Simulation summary

Task: estimate the PBEsol+DMFT result for WRuCoPt in No. 47.
Answer: electronic specific-heat coefficient γ 12.524 mJ/(mol K²)

Task: estimate the PBEsol+DMFT result for TaFeNi2 in No. 139.
Answer: electronic specific-heat coefficient γ 40.76 mJ/(mol K²)

Task: estimate the PBEsol+DMFT result for Zr2MoC2N in P-3m1.
Answer: electronic specific-heat coefficient γ 5.352 mJ/(mol K²)

Task: estimate the PBEsol+DMFT result for TiHf2V in No. 216.
Answer: electronic specific-heat coefficient γ 40.16 mJ/(mol K²)

Task: estimate the PBEsol+DMFT result for anti-CdI2-type Ti2O in No. 164 (-2% uniaxial strain along [1-100]).
Answer: electronic specific-heat coefficient γ 3.153 mJ/(mol K²)

Q: What does PBEsol+DMFT give for TiCuZn in P4mm?
A: The electronic specific-heat coefficient γ is 8.964 mJ/(mol K²).

Task: estimate the PBEsol+DMFT result for Hf2Nb2C3 in No. 12.
Answer: electronic specific-heat coefficient γ 5.299 mJ/(mol K²)

Q: What does PBEsol+DMFT give for LaAgNiZn in No. 160?
A: The electronic specific-heat coefficient γ is 7.128 mJ/(mol K²).